Simulation summary

PBEsol+DMFT at 600 K predicts that orthorhombic RuCs$_{2}$O$_{4}$ (Pnma) has a percentage of magnetic-ion-derived states at the poorer edge of the DMFT gap E$_{g}$, reported as 0 if E$_{g}$ is zero or set by a wide band of 0.00 %. r²SCAN+DMFT at 600 K with a fixed double counting gives Co$_{16}$Ta$_{6}$Si$_{7}$ G phase a percentage of magnetic-ion-derived states at the poorer edge of the DMFT gap E$_{g}$, reported as 0 if E$_{g}$ is zero or set by a wide band of 0.00 %.